DFT results

With r²SCAN, we obtain for tetragonal As$_3$Pt$_4$Sr$_2$Zn (P$\bar{4}$m2, no. 115) a unit cell volume (10 atoms) of 197.5 Å³.

Calculations on trigonal AlN$_2$W (P3m1, no. 156) with PBEsol yield a volume of the unit cell (4 atoms) of 44.04 Å³ and a volume per atom of 11.01 Å³.

With r²SCAN, we obtain for tetragonal Hf$_2$O$_8$SnZr (I$\bar{4}$2m, no. 121) a volume of the unit cell of 268.4 Å³, a number of formula units Z of 2 and a volume per atom of 11.18 Å³.

With PBEsol, we obtain for orthorhombic AlN$_4$Sc$_2$Y (Pmmm, no. 47) a cell volume of 90.68 Å³ and a number of atoms in the cell of 8.

Calculations on orthorhombic CdMgTe$_4$Zn$_2$ (Amm2, no. 38) with HSE06 yield a volume of the unit cell (16 atoms) of 506.5 Å³.

Calculations on Mg2Zn3Al (R-3m) with r²SCAN yield a unit cell volume (hexagonal axes, 18 atoms) of 299.5 Å³ and a volume per atom of 16.64 Å³.

Calculations on rhombohedral CoMn$_3$Si$_4$ (R3, no. 146) with PET-OMat-S (machine-learned potential) yield a unit-cell volume (hexagonal axes, Z = 3) of 272.9 Å³.

Calculations on hexagonal Al$_5$Mn (P$\bar{6}$2m, no. 189) with r²SCAN yield a cell volume V of 89.28 Å³, a number of atoms in the cell of 6 and a volume per atom of 14.88 Å³.

With PBEsol, we obtain for rhombohedral GaIn$_3$N$_4$ (R3m, no. 160) a unit cell volume (hexagonal axes, 24 atoms) of 347.0 Å³.

Calculations on trigonal CaGaGeH (P3m1, no. 156) with r²SCAN yield a unit cell volume of 69.84 Å³, a number of atoms in the cell of 4 and a volume per atom of 17.46 Å³.

With PBEsol+D3(BJ), we obtain for trigonal Bi$_2$K$_2$PbSn (P3m1, no. 156) a unit cell volume (Z = 1) of 216.4 Å³.

With PET-OMat-S+D3(BJ) (machine-learned potential), we obtain for trigonal GaIn$_3$Se$_3$Te (P3m1, no. 156) a unit cell volume of 236.9 Å³ and a number of atoms in the cell of 8.

With PBE, we obtain for orthorhombic HfO$_4$Sn (Cmmm, no. 65) a unit-cell volume (12 atoms) of 152.2 Å³ and a volume per atom of 12.68 Å³.

Calculations on monoclinic Br$_2$H$_3$Mn$_5$O$_8$ (Pm, no. 6) with PBE yield a unit cell volume (Z = 1) of 266.0 Å³.

With r²SCAN+rVV10, we obtain for monoclinic MgTe$_3$Zn$_2$ (Cc, no. 9) a cell volume V of 715.7 Å³, a number of formula units Z of 4 and a volume per atom of 29.82 Å³.

With PET-OMAD-S (machine-learned potential), we obtain for trigonal Al$_5$InN$_3$P$_3$ (P3m1, no. 156) a conventional cell volume (12 atoms) of 187.8 Å³.

With r²SCAN, we obtain for TiNi2 (Cmcm) a unit-cell volume of 145.3 Å³ and a number of atoms in the cell of 12.

With r²SCAN, we obtain for Hf3PtAl3Si2 (P-62m) a volume of the conventional unit cell (9 atoms) of 149.8 Å³.

Calculations on LiPd2Cu (R-3m) with r²SCAN yield a unit cell volume (hexagonal axes) of 163.0 Å³ and a number of formula units Z of 3.

With r²SCAN, we obtain for monoclinic As$_{10}$Cs$_2$Na$_2$P$_2$Si$_{11}$Sn (Pm, no. 6) a unit-cell volume of 780.9 Å³ and a number of formula units Z of 1.

Calculations on tetragonal Al$_3$SnZn$_2$ (P4/mmm, no. 123) with PET-MAD-S 1.6 (machine-learned potential) yield a volume of the conventional unit cell of 105.0 Å³, a number of atoms in the cell of 6 and a volume per atom of 17.51 Å³.

Calculations on NaMnF3 (Pnma) with vdW-DF2 yield a unit-cell volume of 265.8 Å³ and a number of formula units Z of 4.

Calculations on tetragonal Ge$_2$SiSn (I$\bar{4}$2d, no. 122) with PET-OMAD-S (machine-learned potential) yield a unit cell volume (16 atoms) of 392.5 Å³ and a volume per atom of 24.53 Å³.

With PET-MAD-S 1.6 (machine-learned potential), we obtain for BaCaCu2Zn2 (P-3m1) a unit cell volume (6 atoms) of 139.2 Å³.

Calculations on WMoO6 (Fm-3m) with PBEsol yield a unit cell volume of 436.5 Å³, a number of atoms in the cell of 32 and a volume per atom of 13.64 Å³.

With r²SCAN+rVV10, we obtain for hexagonal F$_6$Hg$_2$Sr (P$\bar{6}$2m, no. 189) a unit-cell volume (Z = 1) of 119.0 Å³.

With r²SCAN+rVV10, we obtain for VP2O4Cl7 (P-1) a conventional cell volume (28 atoms) of 606.5 Å³.

With PBEsol, we obtain for monoclinic Co$_2$Gd$_2$Mg$_3$ (C2/m, no. 12) a volume of the unit cell (14 atoms) of 283.8 Å³ and a volume per atom of 20.27 Å³.

Calculations on trigonal Se$_6$SnTiZr (P3m1, no. 156) with rVV10 yield a conventional cell volume (9 atoms) of 227.5 Å³ and a volume per atom of 25.28 Å³.

With rVV10, we obtain for rhombohedral S$_2$Ta (R$\bar{3}$m, no. 166) a unit-cell volume (hexagonal axes) of 183.1 Å³ and a number of atoms in the cell of 9.

Calculations on tetragonal Al$_2$CoTi (I4/mmm, no. 139) with EAM (force field) (remark: doubtful: it relaxed to a cell whose proportions differ from the given one's by over 8%) yield a cell volume V of 127.0 Å³ and a number of atoms in the cell of 8.

Calculations on tetragonal Ga$_2$O$_6$Sr$_3$ (I4/mmm, no. 139) with r²SCAN+rVV10 yield a cell volume V of 296.1 Å³, a number of atoms in the cell of 22 and a volume per atom of 13.46 Å³.